First-principles data

Task: estimate the DFT (PBEsol) result for La$_{4}$CoAg$_{2}$ (C2/m, No. 12) (P = 8 GPa).
Answer: longest distance from Co to its first shell of neighbours 2.521 Å and change in volume -15.60 %